First-principles data

Crystal, Space group, Method, Reflectance (450 nm) [%], Reflectance (550 nm) [%], Reflectance (633 nm) [%], Reflectance (650 nm) [%]
Al4GaZn4, I4/mmm, r²SCAN, 88, 85, 79, 78
Au3Bi4, C2/m, r²SCAN+rVV10, 78, 80, 78, 78
BaHg4, I4/mmm, r²SCAN, 58, 63, 65, 65
CuGa3Nb2, P63/mmc, r²SCAN, 49, 55, 52, 52
MnPdAu2, P4/mmm, r²SCAN, 48, 53, 56, 56
LaPPd2Pt, P4/nmm, r²SCAN, 51, 45, 46, 47
C3V5Zn2, R-3m, r²SCAN, 50, 53, 55, 55
Ba3Cu2Sb4, C2/m, r²SCAN+rVV10, 36, 36, 34, 33
Sc2IrGa, P4/mmm, r²SCAN, 44, 51, 54, 54
BaPtSi3, I4mm, r²SCAN, 46, 42, 51, 53
In3Pt3Sr, Pmmn, r²SCAN, 51, 61, 67, 67
Rh2AuSi4, R-3m, r²SCAN, 44, 43, 47, 48
NNbTi2Zn, P4/mmm, r²SCAN, 54, 55, 55, 55
AlFeLiMo, F-43m, r²SCAN, 59, 63, 66, 66
Au2Pt, I4/mmm, r²SCAN, 57, 61, 65, 66
Na4Pb, I4/m, r²SCAN, 53, 53, 54, 56